First-principles data

r²SCAN+rVV10 gives Mo2TeSe2S (P3m1) a nearest-neighbour Mo–S distance of 2.44 Å, a nearest-neighbour Mo–Se distance of 2.53 Å and a nearest-neighbour Mo–Te distance of 2.69 Å.
r²SCAN+rVV10 predicts that orthorhombic OsOF₃ (Cmcm) has a nearest-neighbour Os–O distance of 1.80 Å and a nearest-neighbour Os–F distance of 1.89 Å.
r²SCAN+rVV10 gives monoclinic C₉H₄MnN₂O₄ (P2₁/c) a nearest-neighbour N–H distance of 1.03 Å, a nearest-neighbour C–H distance of 1.08 Å, a nearest-neighbour C–O distance of 1.23 Å, a nearest-neighbour C–N distance of 1.32 Å, a closest C–C contact distance of 1.39 Å and a nearest-neighbour Mn–O distance of 2.06 Å.
r²SCAN+rVV10 gives monoclinic C₄H₁₁N₂O₆P (P2₁) a nearest-neighbour H–O distance of 1.00 Å, a nearest-neighbour H–N distance of 1.02 Å, a nearest-neighbour C–H distance of 1.09 Å, a nearest-neighbour C–O distance of 1.22 Å, a nearest-neighbour H–P distance of 1.40 Å and a nearest-neighbour P–O distance of 1.51 Å.
DFT (r2SCAN) predicts that Mn2HfSe4 (P4122) has a nearest-neighbour Mn–Se distance of 2.50 Å and a nearest-neighbour Hf–Se distance of 2.62 Å.
DFT (r2SCAN) gives triclinic SrLaTa₂O₃N₃ (P1) a nearest-neighbour Ta–N distance of 1.91 Å, a nearest-neighbour Ta–O distance of 2.01 Å, a nearest-neighbour La–O distance of 2.46 Å, a nearest-neighbour La–N distance of 2.48 Å and a nearest-neighbour Sr–O distance of 2.49 Å.
DFT (r2SCAN) predicts that tetragonal Sr₂Mg₅As₃N₂ (I4/mmm) has a nearest-neighbour Mg–N distance of 2.06 Å, a nearest-neighbour Sr–N distance of 2.66 Å and a nearest-neighbour Mg–As distance of 2.93 Å.
r²SCAN+U gives orthorhombic FrZnNiF₆ (francium zinc nickel fluoride) (Imma) a nearest-neighbour Ni–F distance of 1.83 Å, a nearest-neighbour Zn–F distance of 1.94 Å and a nearest-neighbour Fr–F distance of 3.08 Å.
DFT (r2SCAN) predicts that orthorhombic NaLaTi₂O₆ (sodium lanthanum titanium oxide) (Pmn2₁) has a nearest-neighbour Ti–O distance of 1.90 Å, a nearest-neighbour Na–O distance of 2.39 Å and a nearest-neighbour La–O distance of 2.45 Å.
DFT (r2SCAN) predicts that Pd6BBi2 (Fm-3m) has a nearest-neighbour Pd–B distance of 2.11 Å and a nearest-neighbour Pd–Bi distance of 2.98 Å.
r²SCAN+rVV10 predicts that W3MoTe2Se6 (P-6m2) has a nearest-neighbour W–Se distance of 2.54 Å and a nearest-neighbour Mo–Te distance of 2.69 Å.
DFT (r2SCAN) gives cubic Sc₃AgC (scandium silver carbide) (Pm-3m) a nearest-neighbour Sc–C distance of 2.26 Å and a nearest-neighbour Sc–Ag distance of 3.19 Å.